First-principles data

We ran HSE06 hybrid DFT on Ag8SiSe6 argyrodite (Pmn21, no. 31) and found that its calculated direct gap Eg^dir is 1.02 eV and its calculated band gap including spin-orbit coupling is 0.93 eV. Measurements on Ag8SiSe6 (β'') find an optical gap of 0.97 eV (295 K, absorption edge).

When lithium tantalate (LiTaO3) (C2/m, no. 12) is calculated with HSE06 hybrid DFT, the calculated direct gap Eg^dir is 5.24 eV, the calculated band gap including spin-orbit coupling is 5.16 eV and the calculated minimum vertical band gap in the presence of SOC is 5.22 eV. In the lab, LiTaO3 (R3c) shows a smallest direct gap of 4.9 eV (298 K) and a band gap of 4.7 eV.